A-site-ordered BaPrMn$_{2}$O$_{6}$ by r2SCAN+U -> reflectivity for light of wavelength 450 nm 8 %, reflectivity for light of wavelength 550 nm 15 %, reflectivity for light of wavelength 633 nm 21 %, reflectivity for light of wavelength 650 nm 21 %
Mg$_{5}$Pd$_{6}$As in #65 by r2SCAN -> Pd 4d electron count per atom (filled states) 9.6, occupied Pd 4d band center relative to the Fermi level -3.24 eV, As 4s electron count per atom (filled states) 1.7, occupied As 4s band center relative to the Fermi level -11.47 eV, As 4p electron count per atom (filled states) 3.9, occupied As 4p band center relative to the Fermi level -4.27 eV
Y$_{2}$Ti$_{4}$Zn$_{3}$N$_{3}$ in #15 by r2SCAN -> resistivity–mean free path product along the worst axis 56.9 ×10⁻¹⁶ Ω m²
IrCo$_{2}$Ni in #139 by r2SCAN (remark: doubtful: a missing or small moment may come from starting with too little spin, or none) -> density of states within about 0.2 eV of the Fermi energy 1.347 states/eV per atom, average v$_{F}$ 2.885 10⁵ m/s
Sc$_{2}$Pt$_{3}$Si$_{2}$ in #55 by r2SCAN -> electric field gradient (EFG) V$_{zz}$ at scandium nuclei -1.70 ×10²¹ V/m², EFG asymmetry parameter η at the Sc site 0.64, absolute value of the nuclear quadrupole coupling constant of scandium 9.04 MHz, highest nuclear quadrupole resonance frequency of scandium 1.85 MHz, electric field gradient (EFG) V$_{zz}$ at silicon nuclei 2.13 ×10²¹ V/m²
Na$_{2}$PtSe$_{2}$ in #36, fluorine dopant on a selenium site, 4a site (0, 0.05, 0.26), most favorable growth conditions for the defect by r2SCAN with HSE06 band edges -> formation energy E$_{f}$ of the defect with charge +1 for a Fermi level at the top of the valence band 1.81 eV, formation energy E$_{f}$ of the defect with charge 0 for a Fermi level at the top of the valence band 2.52 eV, formation energy E$_{f}$ of the defect with charge -1 for a Fermi level at the top of the valence band 3.30 eV, formation energy E$_{f}$ of the defect with charge -2 for a Fermi level at the top of the valence band 5.48 eV
Ga$_{2}$SSe$_{2}$ in #44, tellurium dopant on a selenium site, 1 of 18 replaced by PBEsol -> substitution energy 0.62 eV
Rb$_{2}$NaInAs$_{2}$ in #72 by r2SCAN+rVV10 -> electron effective mass for density of states calculations 0.15 mₑ, N$_{C}$ (300 K) 1.5e+18 cm⁻³, spacing of the two lowest CBs 0.58 eV, m$_{h}$* 1.1 mₑ, m$_{dh}$* 1.7 mₑ, hole effective density of states (Nv) at 300 K 5.7e+19 cm⁻³
Cu3TaTe2Se2 in Cmm2 by r2SCAN with spin–orbit coupling -> undoped thermopower at 900 K with ∇T along a 264 μV/K, intrinsic Seebeck coefficient along the b axis at 900 K 248 μV/K, thermopower S (undoped, c direction, 900 K) 187 μV/K
Na2UO4 in Pbam by r2SCAN -> phonon free energy at 50 K 55 meV atom⁻¹, phonon free energy at 100 K 52 meV atom⁻¹, phonon free energy at 200 K 41 meV atom⁻¹, phonon free energy at 298 K 20 meV atom⁻¹, phonon free energy at 600 K -80 meV atom⁻¹, phonon free energy at 1000 K -270 meV atom⁻¹
Y$_{3}$CuGeS$_{7}$ in #173, magnesium dopant on a copper site by HSE06 -> (-1/+1) transition level above the valence band 2.50 eV, (-1/+1) transition level below the conduction band 0.36 eV
GeTa$_{2}$O$_{6}$ in #9, native tantalum interstitial by DD-RSH-CAM (remark: further charges may be stable) -> (+3/+5) transition level above the valence band 2.37 eV, (+3/+5) transition level below the conduction band 1.48 eV, (+2/+3) triple donor level above the valence band 2.65 eV, (+2/+3) triple donor level below the conduction band 1.20 eV, (+1/+2) double donor level above the valence band 3.10 eV, (+1/+2) double donor level below the conduction band 0.75 eV
GaSbO4 in P2/c by LAK -> ΔE$_{f}$ -1.94 eV/atom
Sr$_{3}$Ag$_{6}$Sb$_{5}$ in #59 by r2SCAN+rVV10 -> cell volume per atom 25.1 Å³/atom
ordered Mg$_{0.125}$Cd$_{0.5}$Hg$_{0.375}$S in #156 by HSE06 -> calculated largest E$_{g}$ near the Fermi energy 1.329 eV, calculated E$_{LUMO}$ − E$_{HOMO}$ 1.329 eV
NaGeTe$_{2}$ in #13, (2 1 0) facet by r2SCAN+rVV10 -> E$_{surf}$ 0.32 J m-2
CeZrF$_{7}$ in #4 by r2SCAN+U and HSE06 -> ε$_{∞}$ 2.16, lattice contribution to the static dielectric constant 6.31, RI 1.47, birefringence Δn 0.008, below-bandgap Fresnel reflectance 0.036, α$_{e}$ 10.3 Å³ per formula unit
GeSb$_{2}$Te$_{4}$ in #160, +2% biaxial strain parallel to (0001) by LDA -> calculated E$_{g}$ (direct) 0.286 eV
CaFe$_{2}$As$_{2}$ in #139, (1 0 1) facet, As-terminated, with Fe beneath by r2SCAN -> directionally averaged tensile surface stress 0.2 N/m
amorphous Si$_{34}$Te$_{66}$ (at.%) by r2SCAN+rVV10 (remark: a learned potential made the glass) -> density d 4.39 g/cm³
CaFe$_{3}$B$_{2}$ in #191 by r2SCAN -> ρ$_{calc}$ 5.37 g/cm³, formation energy with respect to competing phases 99 meV atom⁻¹, cohesive energy E$_{c}$ 4.88 eV/atom, DOS(E$_{F}$) 0.02 per eV per atom
M-type GdTaO4 in C2/c, at 600 K by r2SCAN -> lattice thermal conductivity (k$_{L}$) 3.0 W m-1 K-1, isotopically pure lattice thermal conductivity 3.0 W m-1 K-1, κ$_{ph}$ with boundary scattering for 100 nm grains 2.5 W m-1 K-1, lattice thermal diffusivity (D$_{lat}$) 0.98 mm²/s, constant-volume heat capacity 3.03 MJ/(m³ K), heat-capacity-weighted relative anharmonic linewidth (% of phonon frequency) 4.8
La$_{2}$ZrZn in #99 by r2SCAN -> absolute value of the nuclear quadrupole coupling constant of zinc 2.83 MHz, highest nuclear quadrupole resonance frequency of zinc 0.849 MHz
InCrS$_{3}$ in #11 by r2SCAN+rVV10 -> calculated min. direct gap 1.46 eV